First-principles data

| Crystal | Space group | Theory | Result |
|---|---|---|---|
| scandium palladium antimonide Sc2PdSb3 | P-4m2 | DFT (PBEsol) | unit cell volume 131.8 Å³; number of formula units Z 1; volume per atom 21.97 Å³ |
| copper silver aluminum bromide CuAgAl2Br8 | C2 | r²SCAN+D4 | volume of the unit cell 724.1 Å³; number of formula units Z 2 |
| TiTaNbAl5 | P4/mmm | DFT (PBEsol) | unit cell volume (8 atoms) 127.7 Å³; volume per atom 15.96 Å³ |
| ZrV3B4 | Pmm2 | PET-OMat-S (machine-learned potential) | conventional cell volume (8 atoms) 82.02 Å³ |
| Mg3Ga2 | P4/mbm | r2SCAN meta-GGA | volume of the unit cell 198.4 Å³; number of atoms in the cell 10; volume per atom 19.84 Å³ |
| Cs2GeF2Cl4 | I4/mmm | DFT (PBEsol) | cell volume (18 atoms) 497.7 Å³ |
| magnesium zinc nitride Mg2ZnN2 | C2/m | PET-OMat-S (machine-learned potential) | cell volume 272.8 Å³; number of atoms in the cell 20; volume per atom 13.64 Å³ |
| Hf2Fe3Zn | P63/mmc | r2SCAN meta-GGA | cell volume V 175.9 Å³; number of formula units Z 2 |
| hafnium iridium silicide HfIr2Si2 | I4/mmm | r2SCAN meta-GGA | unit cell volume (10 atoms) 153.1 Å³ |
| Ir-Sn compound Ir3Sn4 | C2/m | DFT (PBEsol) | unit-cell volume (Z = 2) 277.5 Å³; volume per atom 19.82 Å³ |
| Y-Cd-Sn compound YCdSn2 | Amm2 | PET-MAD-S 1.6 (machine-learned potential) | unit-cell volume 214.1 Å³; number of atoms in the cell 8 |
| Y-Pd-Zn-Ga compound YPd2ZnGa2 | P-3m1 | r²SCAN-L | unit-cell volume 106.2 Å³; number of atoms in the cell 6 |
| Fe-Co-Ni compound Fe3Co2Ni2 | R3m | MEAM (force field) | unit cell volume (hexagonal axes) 238.7 Å³; number of atoms in the cell 21 |
| gadolinium platinum germanide GdPt3Ge | P4/nmm | PBE+U | unit cell volume (10 atoms) 188.8 Å³ |
| NdH2O2Cl | P2_1/m | DFT (PBEsol) | volume of the conventional unit cell 145.5 Å³; number of formula units Z 2 |
| molybdenum copper silicide MoCuSi2 | P4/nmm | r2SCAN meta-GGA | unit cell volume (Z = 2) 106.8 Å³; volume per atom 13.35 Å³ |